Calculated properties

DFT (PBE) run on Y₂RhSi₃ [P6/mmm] finished: density = 5.26 g/cc, formation energy with respect to competing phases = 6 meV atom⁻¹, cohesive energy = 5.57 eV per atom, total density of states (TDOS) at E_F = 0.37 per eV per atom
r2SCAN+rVV10 run on CsAlAs₂S₅ [C2] finished: density = 3.10 g/cc, formation energy with respect to competing phases = 12 meV atom⁻¹, cohesive energy = 3.67 eV per atom
r2SCAN+rVV10 run on Cs₂YGaBr₆ [R3̄] finished: density = 4.04 g/cc, cohesive energy = 3.60 eV per atom
r2SCAN+rVV10 run on SrBi₃ [Pm3̄m] finished: density = 9.39 g/cc, formation energy with respect to competing phases = 35 meV atom⁻¹, cohesive energy = 2.91 eV per atom, total density of states (TDOS) at E_F = 0.42 per eV per atom
DFT (r2SCAN) run on KNa₂TlBr₄ [Imma] finished: density = 3.93 g/cc, formation energy with respect to competing phases = 39 meV atom⁻¹, cohesive energy = 2.91 eV per atom
DFT (PBE) run on K₄SrU₃O₁₂ [Im3̄m] finished: density = 5.66 g/cc, formation energy with respect to competing phases = -12 meV atom⁻¹, cohesive energy = 5.90 eV per atom
DFT (r2SCAN) run on LiSr₂RhH₄ [I4/mmm] finished: density = 4.27 g/cc, formation energy with respect to competing phases = 42 meV atom⁻¹, cohesive energy = 3.01 eV per atom, total density of states (TDOS) at E_F = 0.29 per eV per atom
r2SCAN+rVV10 run on BaZnGeF₆ [P2₁/m] finished: density = 4.91 g/cc, cohesive energy = 4.50 eV per atom
r2SCAN+U run on SrFe(SO₄)₂ [P1̄] finished: density = 3.64 g/cc, formation energy with respect to competing phases = 28 meV atom⁻¹
DFT (PBE) run on KMn₂F₆ [Fm3̄m] finished: density = 3.27 g/cc, formation energy with respect to competing phases = -8 meV atom⁻¹, cohesive energy = 4.29 eV per atom, total density of states (TDOS) at E_F = 0.16 per eV per atom
DFT (PBE) run on Ba₂YCu₃O₇ [Pmmm] finished: density = 6.25 g/cc, formation energy with respect to competing phases = 32 meV atom⁻¹, cohesive energy = 4.92 eV per atom, total density of states (TDOS) at E_F = 0.31 per eV per atom; vs lab value: density = 6.3 g/cm³ (orthorhombic, ceramic, 298 K, theoretical full density, oxygen-deficient O7-y)
r2SCAN+D4 run on H₃IO₂ [P1̄] finished: density = 3.26 g/cc, formation energy with respect to competing phases = 81 meV atom⁻¹
r2SCAN+rVV10 run on KAuF₆ [R3̄] finished: density = 5.23 g/cc, formation energy with respect to competing phases = -135 meV atom⁻¹, cohesive energy = 2.98 eV per atom
DFT (r2SCAN) run on LaMo₄CN₄ [P4/mmm], ISPIN = 1 finished: density = 7.82 g/cc, cohesive energy = 5.89 eV per atom, total density of states (TDOS) at E_F = 0.29 per eV per atom
r2SCAN+U run on WMoO₆ [Pca2₁] finished: density = 5.79 g/cc
DFT (PBE) run on Ca₃Ag [Pnma] finished: density = 2.76 g/cc, formation energy with respect to competing phases = -6 meV atom⁻¹, cohesive energy = 2.27 eV per atom, total density of states (TDOS) at E_F = 0.98 per eV per atom